First-principles data

[r2SCAN] (210) rocksalt VN surface (space group Fm-3m), outermost layer VN, subsurface VN: scalar surface stress ½ Tr f (positive if tensile) = 1.0 N/m
[r2SCAN] CaIn2O4 (space group Fd-3m): principal component of the electric field gradient at the calcium site = 0.00 ×10²¹ V/m², principal component of the electric field gradient at the indium site = -6.19 ×10²¹ V/m², quadrupole asymmetry parameter for indium = 0.00, modulus of the indium nuclear quadrupole coupling e²Qq/h = 116 MHz, In NQR frequency ν_NQR (highest line) = 19.3 MHz, principal component of the electric field gradient at the oxygen site = -3.62 ×10²¹ V/m²
[r2SCAN+rVV10] Ga2S3 (space group I41md): in-plane (ab) hole effective mass = 0.81 mₑ, hole effective mass along the c axis = 3.3 mₑ
[r2SCAN] VSn (space group P6/mmm), +2% biaxial strain in the (10-10) plane: lattice parameter c = 4.715 angstrom, ρ = 6.941 g/cm^3, average nearest-neighbor distance = 2.750 angstrom, shortest V–neighbor distance in the first coordination shell = 2.709 angstrom, longest V–X distance (X = first-shell neighbor) = 2.838 angstrom, out-of-plane strain ε⊥ for the (10-10) orientation = -1.189 %
[r2SCAN] Heusler Ni2ZnGe: elastic modulus c11 = 196 GPa, elastic modulus c12 = 168 GPa, elastic modulus c44 = 85.0 GPa
[r2SCAN+U] Li2VF4 (space group Imma): mean combined spin moment of each V atom and the polarization it induces = 3 Bohr magnetons
[HSE06+SOC] Si0.25Ge0.75/Si0.78125Ge0.21875 on Si(001): conduction-band edge of Si0.78125Ge0.21875 above that of Si0.25Ge0.75 = -0.208 eV, valence-band edge of Si0.25Ge0.75 above that of Si0.78125Ge0.21875 = 0.556 eV, calculated band gap of Si0.25Ge0.75 = 0.608 eV, calculated band gap of Si0.78125Ge0.21875 = 0.956 eV
[r2SCAN] Ca2IrPdSn4 (space group Amm2): rigidity modulus = 34.3 GPa, Young's modulus = 88.8 GPa, Poisson's ratio (μ) = 0.29, ρ = 7.81 g/cm^3, bulk modulus (K) = 69.7 GPa, Ranganathan–Ostoja-Starzewski anisotropy index = 1.1